First-principles data

Be₃Zn₄Si₃O₁₂S (space group P4̄3n), T = 600 K
functional: r2SCAN
lattice thermal conductivity: 8.6 W/(m K)
isotopically pure lattice thermal conductivity: 8.6 W/(m K)
lattice thermal conductivity in 100 nm grains: 4.4 W/(m K)
lattice thermal diffusivity: 2.8 mm²/s
isochoric heat capacity: 3.11 MJ/(m³ K)
heat capacity weighted anharmonic linewidth percent of frequency: 2.5

CuAlGeTe4 (space group I-4), at 300 K
functional: r2SCAN+rVV10
lattice thermal conductivity (a): 5.5 W/(m K)
lattice thermal conductivity (b): 5.5 W/(m K)
lattice thermal conductivity (c): 5.0 W/(m K)

tungsten molybdenum fluoride WMoF₆ (space group R3̄), T = 600 K
functional: r2SCAN+U
lattice thermal conductivity: 3.2 W/(m K)
isotopically pure lattice thermal conductivity: 3.2 W/(m K)
lattice thermal conductivity in 100 nm grains: 2.8 W/(m K)
lattice thermal diffusivity: 1.2 mm²/s
isochoric heat capacity: 2.77 MJ/(m³ K)
heat capacity weighted anharmonic linewidth percent of frequency: 7.8

MgZnTeSe (space group R3m), at 300 K
functional: r2SCAN+rVV10
lattice thermal conductivity (a): 15 W/(m K)
lattice thermal conductivity (b): 15 W/(m K)
lattice thermal conductivity (c): 11 W/(m K)

AlSbO₄ (space group Cmmm), T = 600 K
functional: r2SCAN
lattice thermal conductivity: 19 W/(m K)
isotopically pure lattice thermal conductivity: 19 W/(m K)
lattice thermal conductivity in 100 nm grains: 13 W/(m K)
lattice thermal diffusivity: 5.1 mm²/s
isochoric heat capacity: 3.64 MJ/(m³ K)
heat capacity weighted anharmonic linewidth percent of frequency: 1.9

SnCd₂SiAs₄ (space group I4̄), T = 300 K
functional: r2SCAN+rVV10
lattice thermal conductivity (a): 6.2 W/(m K)
lattice thermal conductivity (b): 6.2 W/(m K)
lattice thermal conductivity (c): 5.6 W/(m K)

MnBaP₂O₇ (space group P2₁/c), T = 300 K
functional: r2SCAN+U
lattice thermal conductivity: 1.4 W/(m K)
isotopically pure lattice thermal conductivity: 1.4 W/(m K)
lattice thermal conductivity in 100 nm grains: 1.2 W/(m K)
lattice thermal diffusivity: 0.70 mm²/s
isochoric heat capacity: 1.99 MJ/(m³ K)
heat capacity weighted anharmonic linewidth percent of frequency: 3.1

LaY2ScSe6 (space group R3), at 300 K
functional: r2SCAN+rVV10
lattice thermal conductivity: 1.6 W/(m K)
isotopically pure lattice thermal conductivity: 1.7 W/(m K)
lattice thermal conductivity in 100 nm grains: 1.1 W/(m K)
lattice thermal diffusivity: 1.2 mm²/s
isochoric heat capacity: 1.40 MJ/(m³ K)
heat capacity weighted anharmonic linewidth percent of frequency: 2.5